Cu5 F12 Mn1 (C2/m) by PBEsol+U => high-frequency dielectric constant ε_∞ 3.02, ε_0 − ε_∞ 4.03, optical index n 1.74, optical anisotropy Δn 0.133, below-gap reflectance 0.073, electronic part of the polarisability (α_el) 20.2 Å³ per formula unit
As2 La3 S1 (Immm) by r2SCAN+rVV10 => average La Bader charge 1.65 e, average As Bader charge -1.74 e, average S Bader charge -1.47 e
Au1 Pd1 Rh1 Sn1 (Pmmm) by r2SCAN => Sn-site V_zz 8.75 ×10²¹ V/m², EFG asymmetry parameter η at the Sn site 0.36
Cu2 Ge1 S3 Te1 Zn1 (Cm) by SevenNet-0 (machine-learned potential) => bulk modulus K 59 GPa
La3 Pt2 Si4 (C2/m) by r2SCAN => ε_2^inter(0.5 eV) 58, ε_2^inter(0.75 eV) 38, ε_2^inter(1 eV) 25, ε_2^inter(1.25 eV) 23, ε_2^inter(1.5 eV) 16, ε_2^inter(2 eV) 11
K4CoMo4O15 (P-1) by r2SCAN+U => O 2p orbital occupancy per atom 4.8, occupied O 2p band center relative to the valence band maximum -2.52 eV
Ca1 Pt2 Sc1 Zn2 (P-3m1) by r2SCAN => ε′(633 nm) -6.1, imaginary dielectric function ε_2(633 nm) 13
Sc3CuO (Cmcm), (010) surface, ending in Sc over 2 O and, on the other side, ending in 2 Sc over 2 Cu by r2SCAN => mean surface energy γ 1.60 J m-2, mean surface stress (f_xx + f_yy)/2 (tension positive) 1.6 N/m
Bi1 Nd2 (I4/mmm) by r2SCAN+rVV10 => PDOS(E_F) of neodymium 5d orbitals per eV per atom of Nd 1.09, PDOS(E_F) of bismuth 6s orbitals per eV per atom of Bi 0.007, PDOS(E_F) of bismuth 6p orbitals per eV per atom of Bi 0.079
Mg4 Pd7 Pt1 (P-1) by r2SCAN => density of states at the Fermi level with spin-orbit coupling 0.42 per eV per atom
YFeGe2 (Pnma) by r2SCAN => Y-site V_zz -2.22 ×10²¹ V/m², EFG asymmetry parameter η at the Y site 0.89, Fe-site V_zz -1.42 ×10²¹ V/m², EFG asymmetry parameter η at the Fe site 0.47
Al2 Mg4 Y1 (Cmmm) by r2SCAN (remark: metallic, and in good metals electrons carry most of the heat) => K/G 1.73, longitudinal sound velocity v_L 5.99 km s⁻¹, transverse acoustic velocity 3.42 km s⁻¹, v_m 3.80 km s⁻¹, Θ_D 401 K, κ_min 0.90 W/m·K
ZrOS (P213) by r2SCAN => one-dimensional r.m.s. amplitude of vibration of zirconium atoms at 298 K 0.065 angstrom, one-dimensional r.m.s. amplitude of vibration of oxygen atoms at 298 K 0.077 angstrom, one-dimensional r.m.s. amplitude of vibration of sulfur atoms at 298 K 0.072 angstrom
Ca1 O2 Zn1 (Pna2_1), zinc-on-calcium antisite defect, in the growth regime where the defect forms most readily by r2SCAN with HSE06 band edges (remark: Its formation energy is below zero at every Fermi level, so either the crystal takes up this defect in bulk, or a competing phase that would limit it isn't listed) => E_form at the VBM (q = 0) -0.28 eV
Mg5TaO6 (C2/m) by r2SCAN (remark: doubtful: a missing or small moment may come from starting with too little spin, or none) => minimum optical phonon frequency ω_min at the Γ point (imaginary modes negative) 122.0 cm⁻¹
Mo4 Pt1 Rh3 (Cmm2) by r2SCAN => intrinsic resistivity at 300 K 13 uOhm cm
Al1 Be1 Ga1 Te4 (I-4), (001)-plane biaxial strain: +1.6%, cell clamped out of plane by HISS+SOC => theoretical minimum direct energy gap 2.436 eV, E_strain 4.114 meV/atom, half-trace of the in-plane stress tensor (compression negative) 1.387 GPa
O3 Se1 Sr1 (P2_1/m), (100) surface, 4.2 Å thick layer by HSE06 => surface ionization potential 6.4 eV
Au2 Mg8 Ni1 (C2/m) by r2SCAN => resistivity–mean free path product along the worst axis 15.7 ×10⁻¹⁶ Ω m²
Cl5 Cs1 Ga1 K1 (Imm2) by PBEsol => E_form -1.6 eV atom⁻¹
Cr2 Hg1 O7 (P3_2) by r2SCAN => E_g (r2SCAN, no SOC) 2.15 eV
As4 Hf2 Ni1 Pd3 Zr1 (Pm) by r2SCAN => density of states at the Fermi level with spin-orbit coupling 0.12 per eV per atom
Bi1 O1 S2 Y1 (P4/nmm) by r2SCAN shifted to the HSE06 gap + SOC => theoretical blueshift of the absorption onset from the bandgap 0.00 eV, ideal solar cell efficiency η (thickness L = 0.5 μm, direct absorption) 15.9 %
Ba3 O9 Sn2 Ti1 (P-3m1) by HSE06 => E_form -2.6 eV atom⁻¹
Bi2 O5 Zr1 (Pnma) by r2SCAN shifted to the HSE06 gap + SOC => theoretical blueshift of the absorption onset from the bandgap 0.63 eV, absorption threshold for vertical transitions at α = 10 μm⁻¹ 3.15 eV, direct-transition absorption coefficient α(589 nm) 0.013 per μm, ideal solar cell efficiency η (thickness L = 0.5 μm, direct absorption) 9.0 %
Sr2InTaO6 (P21/c), at 600 K by r2SCAN => single-grain lattice thermal conductivity κ_l (a axis, 100 nm grain) 2.0 W/m·K, single-grain lattice thermal conductivity κ_l (b axis, 100 nm grain) 2.0 W/m·K, intragrain lattice thermal conductivity along c for a grain size of 100 nm 2.1 W/m·K
Mn2 Rh1 Ti3 (P4/mmm) by r2SCAN => ω_p 3.89 eV, √⟨v_F²⟩ 4.22 ×10⁵ m/s, ρλ 15.2 ×10⁻¹⁶ Ω m², smallest principal plasma frequency 3.19 eV, maximum plasma energy ħω_p 4.20 eV, product of resistivity and electron mean free path along the most favourable axis 12.7 ×10⁻¹⁶ Ω m²
As1 Rb2 Tl1 (P2_1/m) by r2SCAN+rVV10 => ΔE(VB1–VB2) 0.02 eV
Fe1 Mg6 O8 V1 (Cmmm) by r2SCAN+U => first-neighbor distance r(Fe–O) 2.12 angstrom, first-neighbor distance r(Mg–O) 2.12 angstrom, first-neighbor distance r(V–O) 2.12 angstrom
Ge1 Pd1 Ti1 (P-6m2), (11-20) surface, 8.5 Å thick layer by rMS-RPBEl => WF 4.2 eV
Co2 Pd9 Pt1 (P4/mmm) by r2SCAN => size of the spin moment per cobalt atom with spin-orbit interaction included 2.32 μB, size of the spin moment per platinum atom with spin-orbit interaction included 0.24 μB, total m_s (with SOC) 7.50 μB per formula unit
CrAlGe (Fdd2) by r2SCAN => theoretical band gap 0.0 eV